DFT results

monoclinic C5H6N3NaO7 (011) surface in P21/m, terminated by half a plane of H, with O, half a plane of H and Na beneath; r2SCAN+rVV10; γ_surf: 0.29 J/m^2
Cs4Cd2GeSiTe8 in Pca21, (101) surface; r2SCAN+rVV10; γ_surf: 0.33 J/m^2
orthorhombic Al2SrSiO3N2 (010) surface in P212121, terminated by N (out of AlN), with Al (out of AlN), Sr, O, AlON, SiO, SiO, AlON, O, Sr, AlN, AlN and Sr beneath; r²SCAN; γ_surf: 2.27 J/m^2
tetragonal ZnCa4O5 (001) surface in I4; r²SCAN; γ_surf: 0.77 J/m^2
monoclinic Hf8C2N3 (100) surface in C2/m, 10.5-Å-thick slab; HSE (remark: doubtful: it includes the strain energy of another functional's geometry); γ_surf: 3.06 J/m^2
tetragonal In2CdGeAs4 (103) surface in I-42m; r²SCAN; γ_surf: 0.64 J/m^2
trigonal NiSn2F6 (10-10) surface in P-3, 5.1-Å-thick slab; GGA-PBEsol; γ_surf: 0.24 J/m^2
tetragonal Ti2Si (110) surface in I4/mcm; GGA-PBEsol; γ_surf: 2.70 J/m^2
hexagonal Ir3ThSi2 (0001) surface in P6/mmm; r2SCAN+rVV10 (remark: perhaps lowered by a distortion); γ_surf: 2.26 J/m^2
tetragonal Ti4N3 (100) surface in I4/mmm, 6.3-Å-thick slab; HISS (remark: doubtful: it includes the strain energy of another functional's geometry); γ_surf: 1.69 J/m^2
LaIn4 in Imma, (103) surface; r²SCAN; γ_surf: 0.70 J/m^2
tetragonal AlZn7Ca2 (112) surface in P-4m2; GGA-PBEsol; γ_surf: 0.94 J/m^2